AgAlHg2S4 (space group I-42m, #121)
functional: PET-OMat-S (machine-learned potential)
conventional cell volume: 387.2 Å³
number of atoms in the cell: 16

FrRbKH3 (space group C2/m)
functional: DFT-r2SCAN
cell volume: 669.0 Å³
number of atoms in the cell: 24
volume per atom: 27.88 Å³

PbTiO3 (lead titanate) (space group P21/m, #11)
functional: DFT-r2SCAN
unit cell volume: 152.7 Å³
number of formula units Z: 2

low quartz (silica)
functional: SCAN+rVV10
cell volume V: 110.7 Å³
number of formula units Z: 3
volume per atom: 12.30 Å³

Al2Li2S3Se (space group C2, #5)
functional: DFT-r2SCAN
volume of the conventional unit cell (16 atoms): 329.7 Å³

CdNa2Se4Si (space group I-4, #82)
functional: r2SCAN+D3(BJ)
conventional cell volume: 431.4 Å³
number of formula units Z: 2
volume per atom: 26.96 Å³

paraelectric lithium niobate
functional: SevenNet-l3i5 (machine-learned potential)
cell volume (hexagonal axes, Z = 6): 334.4 Å³

Cd3MgTe4 (space group Pc, #7)
functional: DFT-PBEsol
unit cell volume (16 atoms): 545.7 Å³